First-principles data

Crystal; Space group; Method; Remark; Result
AgIO3; Pnma; DFT-r2SCAN; -; "unit cell volume 308.0 Å³; number of formula units Z 4; volume per atom 15.40 Å³"
FeAlF5; Immm; MACE-MPA-0 (machine-learned potential); -; "cell volume V (Z = 2) 172.5 Å³; volume per atom 12.32 Å³"
Sc3CuIn2Al3; P-62m; PET-OMAD-S (machine-learned potential); -; conventional cell volume (Z = 1) 169.3 Å³
La5Ge2C2; Pbam; DFT-r2SCAN; -; "cell volume 462.8 Å³; number of atoms in the cell 18"
SrPr2Sc2O7; I4/mmm; DFT-PBEsol; -; cell volume (Z = 2) 328.8 Å³
Ni2Po2I; R-3m; DFT-r2SCAN; -; "conventional cell volume (hexagonal axes, 15 atoms) 365.7 Å³; volume per atom 24.38 Å³"
WHfO4; P213; DFT-PBEsol; -; unit cell volume (Z = 4) 242.0 Å³
ZnSe; P-3m1; DFT-r2SCAN; -; "cell volume (24 atoms) 819.6 Å³; volume per atom 34.15 Å³"
YZr5Al4; P4/mmm; BEEF-vdW; -; unit cell volume (10 atoms) 207.9 Å³
elpasolite K2LiFeF6; Fm-3m; PBE+U; -; "unit cell volume 540.0 Å³; number of formula units Z 4"
Ti3NbV2(PO4)6; R3; r2SCAN+U; -; cell volume (hexagonal axes, 108 atoms) 1359 Å³
HfTeS; P3m1; r2SCAN+rVV10; -; "unit-cell volume 79.65 Å³; number of atoms in the cell 3; volume per atom 26.55 Å³"
tetragonal BiOBr; P4/nmm; r2SCAN+D4; -; "unit cell volume 126.4 Å³; number of atoms in the cell 6"
InGa3Al3As7; R3m; DFT-PBEsol; -; "unit cell volume (hexagonal axes, Z = 3) 986.7 Å³; volume per atom 23.49 Å³"
La3AuS6; P-1; DFT-r2SCAN; -; "volume of the unit cell 260.4 Å³; number of formula units Z 1"
Ti2Nb2Ge3; R-3m; MACE-MPA-0 (machine-learned potential); doubtful: it relaxed to a cell whose proportions differ from the given one's by over 8%; unit cell volume (hexagonal axes, 21 atoms) 374.6 Å³
Hg2Mg3S3Te2; R3m; DFT-r2SCAN; -; "cell volume (hexagonal axes) 833.7 Å³; number of formula units Z 3; volume per atom 27.79 Å³"
B1 CdS; -; DFT (LDA); -; "unit-cell volume 156.0 Å³; number of formula units Z 4; volume per atom 19.50 Å³"
Sc2TiN; Immm; DFT-r2SCAN; -; cell volume V (8 atoms) 135.9 Å³
HgUI6; P-1; r2SCAN+rVV10; -; "volume of the unit cell 336.2 Å³; number of atoms in the cell 8"
PbSn4Te5; I4/mmm; optB88-vdW; -; "unit cell volume 696.8 Å³; number of atoms in the cell 20"
ScRh2Be; Fm-3m; DFT-r2SCAN; -; cell volume (16 atoms) 218.6 Å³
ordered InSe0.5S0.5; R3m; PBE+D3(BJ); -; volume of the unit cell (hexagonal axes, 12 atoms) 333.1 Å³
Mn2AlSi; I4mm; DFT-PBEsol; -; unit cell volume (8 atoms) 101.0 Å³
Fe3PtNi2; P3m1; DFT (LDA); -; "cell volume 69.12 Å³; number of formula units Z 1; volume per atom 11.52 Å³"
Cu2TiO5; Pnnm; DFT-r2SCAN; -; "conventional cell volume (Z = 2) 186.2 Å³; volume per atom 11.64 Å³"
YAu2Al; Fm-3m; AM05; -; "unit cell volume 305.1 Å³; number of formula units Z 4"
Ca2Pt2In; C2/c; DFT-HSE06; -; "unit cell volume 457.3 Å³; number of atoms in the cell 20; volume per atom 22.87 Å³"
ordered RbCl0.5I0.5; P4/mmm; PET-OMat-S+D3(BJ) (machine-learned potential); -; "cell volume 144.6 Å³; number of atoms in the cell 4"
CaIrFeP2; I-4m2; DFT (LDA); -; "volume of the unit cell 144.1 Å³; number of atoms in the cell 10"
CuAu-ordered Ga2AsP; -; PBEsol+D3; -; "unit cell volume 85.70 Å³; number of formula units Z 1"
Ti2Zr2CN3; R-3m; DFT-r2SCAN; -; "unit cell volume (hexagonal axes) 265.5 Å³; number of atoms in the cell 24; volume per atom 11.06 Å³"